Formula; Space group; System; experiment; Functional; Remark; Result
RbBeTiTe3; #11; -; -; r²SCAN+rVV10; -; "magnitude of the Ti spin magnetic moment with spin-orbit coupling 0.91 μ_B; total spin moment (SOC included) 1.00 μB per formula unit"
Ba3Y2UO9; #164; -; -; r²SCAN + SOC; -; "SOC-induced valence-band spin splitting 0.00 meV; valence-band linear Rashba/Dresselhaus spin-splitting coefficient 0.00 eV Å; conduction-band spin splitting Δc 0.00 meV; spin-splitting coefficient αCB 0.00 eV Å"
BeTe; F-43m; +6.75% shear strain between [110] and [001]; -; MACE-MPA-0 (machine-learned potential); -; "energy relative to the unstrained structure 16.88 meV atom⁻¹; τ 3.439 GPa"
SrLuMgGa2Se6F; #149; -; -; r²SCAN+U, at the ground state's structure; -; estimated EC − E_5d(Ce³⁺) 0.20 eV
wurtzstannite copper zinc silicon selenide; -; (010) biaxial strain, ε∥ = +2%, ε⊥ = 0; unstrained Cu2ZnSiSe4 (wurtz-stannite, Pmn21): band gap = 2.2 eV (300 K, indirect); DFT (LDA); -; calculated energy gap 0.4 eV
Zr3CoNiCuAl3; #174; -; -; DFT-r2SCAN; -; Fermi-level density of states 0.26 per eV per atom
Ca4P6O19; #2; -; -; DFT-r2SCAN; -; "Fröhlich coupling constant α for electrons 3.25; polaron binding energy E_pol (electron) 186 meV; electron polaron mass 1.1 m0; hole–LO-phonon Fröhlich coupling αh 23.4; average LO phonon energy 55 meV"
VRuP; #11; -; -; DFT-r2SCAN; -; "dNN(Ru–P) 2.27 Å; dNN(V–P) 2.47 Å"
RhSn; #198; hole-type charge carriers; -; r²SCAN + SOC; The undoped crystal's own electrons and holes change the coefficient by 10 μV/K or more up to 10²¹ per cm³ at 300 K, up to 10²¹ at 600 K and up to 10²¹ at 900 K, and the second set's often at heavier doping and lower temperature too. Those values hang on the overlap, and on giving electrons and holes the same relaxation time. HSE06 gives these bands no gap; "thermoelectric power at 300 K and a carrier density of 1e+18 cm⁻³ 31 uV/K; thermoelectric power at 300 K and a carrier density of 1e+19 cm⁻³ 31 uV/K; thermoelectric power at 300 K and a carrier density of 1e+20 cm⁻³ 31 uV/K; thermoelectric power at 300 K and a carrier density of 1e+21 cm⁻³ 28 uV/K"
beta-silicon nitride; -; Ti at the Si position complexed with P at the Si position; -; DFT-r2SCAN; some electrons of P_Si–Ti_Si(-3) may be the host's own; binding energy Eb ((P(Si)–Ti(Si))⁻³ from P(Si)⁻² + Ti(Si)⁻¹, positive means attraction) 0.18 eV
KSbBr4; #15; 121Sb Mössbauer spectrum; -; r²SCAN+rVV10; -; "Sb isomer shift relative to InSb -9.49 mm/s; nuclear quadrupole coupling constant of antimony 0.81 mm/s; principal component of the electric field gradient at the antimony site 1.84 ×10²¹ V/m²; Sb quadrupolar asymmetry parameter ηQ 0.99"
Mn2Rh3Pt4; C2/m; -; -; DFT-r2SCAN; -; magnitude of the Mn spin magnetic moment with spin-orbit coupling 3.91 μ_B
LiAu3Sn4; P63mc; -; -; DFT-r2SCAN; -; "color coordinate L* 88; CIE a* -2; yellowness (b*) 1; colour coordinate C* (CIELAB) 3"
Zr4PdZn; #123; -; -; PET-OMat-S (machine-learned potential); -; frequency of the lowest Γ-point optical mode (negative values denote imaginary frequencies) 76.48 cm^-1
magnesium polonide (MgPo); #216; -; MgPo (NiAs type, P63/mmc): density = 6.7 g/cm³ (calculated from lattice parameters); r²SCAN+rVV10; -; "distance to the convex hull 0.0 meV atom⁻¹; cohesive energy (E_coh) 2.86 eV/atom; calculated density 5.33 g/cm3; formation energy per atom including spin-orbit coupling -0.624 eV/atom"
AgCrZrS4; #10; -; -; r²SCAN shifted to the HSE06 gap; -; "calculated offset of the absorption onset above the band gap 0.08 eV; direct absorption onset at α = 10 μm⁻¹ 2.19 eV; α_dir(589 nm) 6.9 per μm; ideal solar cell efficiency for a 0.5 μm thick absorber with direct absorption only 28.6 %"